DFT results

## GdYS3 [Pnma]
r2SCAN results
VB1–VB2 splitting in the spin channel of the VBM: 0.00 eV

## LiSrPuBr6 [P-31c]
r2SCAN+rVV10 results
VB1–VB2 splitting in the spin channel of the VBM: 0.00 eV
separation of the valence-band edges of the two spin channels: 1.66 eV

## LiIrF5 [C2/c]
r2SCAN results
VB1–VB2 splitting in the spin channel of the VBM: 0.00 eV

## Cs2FeAlSe4 [C2]
r2SCAN+rVV10 results
VB1–VB2 splitting in the spin channel of the VBM: 0.03 eV

## Hf₂SnF₁₁ [Ibam]
r2SCAN results
VB1–VB2 splitting in the spin channel of the VBM: 0.00 eV

## Y₂MgRhO₆ [P2₁/c]
r2SCAN results
VB1–VB2 splitting in the spin channel of the VBM: 0.00 eV

## Ba3CoSb2O9 [P63/mmc]
r2SCAN+U results
VB1–VB2 splitting in the spin channel of the VBM: 0.00 eV

## CaZnNiF6 [P42nm]
r2SCAN+U results
VB1–VB2 splitting in the spin channel of the VBM: 0.00 eV

## TlAg2CoF8 [P2/m]
r2SCAN+U results
VB1–VB2 splitting in the spin channel of the VBM: 0.00 eV

## C₁₀H₁₂Cl₂CuO₆ [C2/c]
r2SCAN+rVV10 results
VB1–VB2 splitting in the spin channel of the VBM: 0.00 eV

## RbLiNbF₆ [P3̄1c]
r2SCAN results
VB1–VB2 splitting in the spin channel of the VBM: 0.00 eV

## AgRuO₃ [R3̄c]
r2SCAN results
VB1–VB2 splitting in the spin channel of the VBM: 0.00 eV

## Au(BF₄)F [P4/n]
r2SCAN results
VB1–VB2 splitting in the spin channel of the VBM: 0.00 eV

## LiTlPdF₆ [P4₂nm]
r2SCAN results
VB1–VB2 splitting in the spin channel of the VBM: 0.00 eV

## Cs3Gd(PO4)2 [P21]
r2SCAN results
VB1–VB2 splitting in the spin channel of the VBM: 0.00 eV
separation of the valence-band edges of the two spin channels: 0.03 eV

## RbHg₂FeF₈ [P1̄]
r2SCAN+U results
VB1–VB2 splitting in the spin channel of the VBM: 0.34 eV